Computed values

We ran DFT (LDA) on Pb2TeSe in #123 (remark: doubtful: the cell and its end members may not have kept one structure) and found that its ΔH_mix relative to PbSe (Fm-3m) and PbTe (Fm-3m) is 34.37 meV per atom.